First-principles data

Within HSE, a C-on-O substitution (CO) in Zn20Sn20O60 glass (mean over sites) (remark: this method missed its lab check; a learned potential made the glass) is found to have a vertical transition level (0 → +1) relative to the valence band maximum of 0.79 eV, an E_CBM − ε_vert(0→+1) of 1.72 eV, a vertical transition level (-2 → -1) relative to the valence band maximum of 1.42 eV and an E_CBM − ε_vert(-2→-1) of 1.08 eV. Ti on Ga's site in amorphous Ga2O3 (mean over sites) was studied in HSE (remark: this method missed its lab check; a learned potential made the glass; only 1 of 6 sites gave a value), where its vertical transition level (-1 → 0) relative to the valence band maximum equals 1.90 eV and its E_CBM − ε_vert(-1→0) equals 1.96 eV. Within HSE, a Pb-on-Hf substitution (PbHf) in Hf33.33O66.67 glass (mean over sites) (remark: this method missed its lab check; a learned potential made the glass) is found to have a vertical transition level (-1 → -2) relative to the valence band maximum of 3.52 eV, an E_CBM − ε_vert(-1→-2) of 2.13 eV, a vertical transition level (-2 → -1) relative to the valence band maximum of 0.92 eV and an E_CBM − ε_vert(-2→-1) of 4.73 eV. A Hf-on-Si substitution (HfSi) in Si33.33O66.67 glass (mean over sites) was studied in HSE (remark: this method missed its lab check; a learned potential made the glass; HSE06 spreads holes too much in silica), where its vertical transition level (+1 → 0) relative to the valence band maximum equals 1.71 eV, its E_CBM − ε_vert(+1→0) equals 5.78 eV, its vertical transition level (-1 → 0) relative to the valence band maximum equals 5.60 eV and its E_CBM − ε_vert(-1→0) equals 1.89 eV. Within HSE, a N monovacancy (VN) in Al50N50 glass (mean over sites) (remark: this method missed its lab check in oxides; a learned potential made the glass; only 3 of 6 sites gave a value) is found to have a vertical transition level (+1 → 0) relative to the valence band maximum of 3.58 eV, an E_CBM − ε_vert(+1→0) of 0.02 eV, a vertical transition level (-1 → 0) relative to the valence band maximum of 1.87 eV and an E_CBM − ε_vert(-1→0) of 1.61 eV. Within HSE, electrons trapped by the film itself in amorphous La2Hf2O7 (mean over sites) (remark: this method missed its lab check; a learned potential made the glass; only 3 of 6 sites gave a value; often inside a band) is found to have a vertical transition level (-1 → -2) relative to the valence band maximum of 5.59 eV and an E_CBM − ε_vert(-1→-2) of -0.33 eV. An O-site vacancy (VO) in amorphous In–Ga–Zn–O (14.3 at.% In, 14.3 at.% Ga, 14.3 at.% Zn and 57.1 at.% O) (site-averaged) was studied in HSE (remark: this method missed its lab check; a learned potential made the glass), where its vertical transition level (0 → +1) relative to the valence band maximum equals 0.92 eV and its E_CBM − ε_vert(0→+1) equals 1.78 eV. C on O's site in amorphous Si2N2O (mean over sites) was studied in HSE (remark: this method missed its lab check in oxides; a learned potential made the glass; only 3 of 6 sites gave a value), where its vertical transition level (0 → +1) relative to the valence band maximum equals 0.33 eV and its E_CBM − ε_vert(0→+1) equals 4.34 eV. Within HSE, Al on Si's site in amorphous HfSiO4 (mean over sites) (remark: this method missed its lab check; a learned potential made the glass; only 2 of 6 sites gave a value) is found to have a vertical transition level (-1 → 0) relative to the valence band maximum of 0.04 eV and an E_CBM − ε_vert(-1→0) of 5.92 eV. An As-on-Al substitution (AsAl) in Zr18.18Al18.18O63.64 glass (mean over sites) was studied in HSE (remark: this method missed its lab check; a learned potential made the glass), where its vertical transition level (-1 → 0) relative to the valence band maximum equals 2.47 eV and its E_CBM − ε_vert(-1→0) equals 2.81 eV. Interstitial Ag in amorphous GeO2 (mean over sites) was studied in HSE (remark: this method missed its lab check; a learned potential made the glass; only 1 of 6 sites gave a value), where its vertical transition level (+1 → +2) relative to the valence band maximum equals -1.00 eV and its E_CBM − ε_vert(+1→+2) equals 6.13 eV. Within HSE, Cr on Al's site in amorphous HfAl2O5 (mean over sites) (remark: this method missed its lab check; a learned potential made the glass; only 1 of 6 sites gave a value) is found to have a vertical transition level (+2 → +3) relative to the valence band maximum of -0.50 eV and an E_CBM − ε_vert(+2→+3) of 6.23 eV. Within HSE, a H monovacancy (VH) in hydrogenated amorphous silicon, with 10% H (mean over sites) (remark: this method missed its lab check in oxides; a learned potential made the glass) is found to have a vertical transition level (0 → -1) relative to the valence band maximum of 1.14 eV and an E_CBM − ε_vert(0→-1) of 0.32 eV. An O interstitial (O_i) in W25O75 glass (mean over sites) was studied in HSE (remark: this method missed its lab check; a learned potential made the glass; often inside a band), where its vertical transition level (+1 → 0) relative to the valence band maximum equals 3.86 eV and its E_CBM − ε_vert(+1→0) equals -0.11 eV. Within HSE, interstitial Cu in amorphous ZrSiO4 (mean over sites) (remark: this method missed its lab check; a learned potential made the glass; only 1 of 6 sites gave a value) is found to have a vertical transition level (+3 → +2) relative to the valence band maximum of 1.55 eV, an E_CBM − ε_vert(+3→+2) of 4.10 eV, a vertical transition level (0 → -1) relative to the valence band maximum of 5.61 eV and an E_CBM − ε_vert(0→-1) of 0.00 eV. Within HSE, a Zr-on-Ti substitution (ZrTi) in Ti33.33O66.67 glass (mean over sites) (remark: this method missed its lab check; a learned potential made the glass) is found to have a vertical transition level (+1 → 0) relative to the valence band maximum of 2.44 eV and an E_CBM − ε_vert(+1→0) of 1.80 eV. A Ce-on-La substitution (CeLa) in La40O60 glass (mean over sites) was studied in HSE (remark: this method missed its lab check; a learned potential made the glass), where its vertical transition level (+1 → 0) relative to the valence band maximum equals 4.06 eV, its E_CBM − ε_vert(+1→0) equals 0.70 eV, its vertical transition level (0 → +1) relative to the valence band maximum equals 1.32 eV and its E_CBM − ε_vert(0→+1) equals 3.44 eV.